First-principles data

Task: estimate the r2SCAN+rVV10 result for NaOsOCl₄ (C2/m, monoclinic).
Answer: average volume per atom 21 Å3/atom

Q: What does DFT-r2SCAN give for AgCuGeSe₃ (Cc, monoclinic)?
A: The average volume per atom is 24 Å3/atom.